formula; symmetry; theory; result
Mg3ZnO4; P3m1; rigid-ion Morse (force field); "unit cell volume 95.93 Å³; number of formula units Z 1"
La₂MgIr; Fm3̄m, no. 225; PBE; "volume of the conventional unit cell (16 atoms) 414.7 Å³; volume per atom 25.92 Å³"
Li8In3; R-3m; r²SCAN+rVV10; "cell volume V (hexagonal axes, 33 atoms) 599.6 Å³; volume per atom 18.17 Å³"
Mg₆SiSn; Amm2, no. 38; r²SCAN+SOC; "volume of the unit cell 339.4 Å³; number of formula units Z 2"
K₂HgF₄; I4/mmm, no. 139; LDA; unit cell volume (Z = 2) 255.0 Å³
CuGeAsTe; I2₁2₁2₁, no. 24; HSE06; "unit cell volume 391.4 Å³; number of formula units Z 4"
Ga₅AlN₆; P3m1, no. 156; LDA; "cell volume V 132.2 Å³; number of atoms in the cell 12"
La₂PtNiZn₄; Amm2, no. 38; r2SCAN; "unit cell volume (Z = 2) 310.0 Å³; volume per atom 19.38 Å³"
MnPd₈Sb₂; Imm2, no. 44; r2SCAN; "unit cell volume 361.2 Å³; number of formula units Z 2; volume per atom 16.42 Å³"
TaW3Se7Te; P3m1; HSE06+D3(BJ); "volume of the unit cell 237.2 Å³; number of formula units Z 1"
La₂YTi₃O₉; P3̄m1, no. 164; PET-OMat-S (machine-learned potential); volume of the unit cell (Z = 1) 183.4 Å³
PdBi₂; P3̄m1, no. 164; r²SCAN+rVV10; unit cell volume (Z = 1) 77.40 Å³
Ag₂CuF₄; P2₁/c, no. 14; PBE; volume of the conventional unit cell (14 atoms) 207.5 Å³
Al₃GaN₂As₂; Cmm2, no. 35; HSE06; "volume of the unit cell 253.2 Å³; number of atoms in the cell 16; volume per atom 15.83 Å³"
YRu₂B₂; Fddd, no. 70; PBE; conventional cell volume (Z = 8) 576.0 Å³
Cd₄Zn₂TeS₅; C2, no. 5; PBEsol; "volume of the unit cell 578.2 Å³; number of atoms in the cell 24"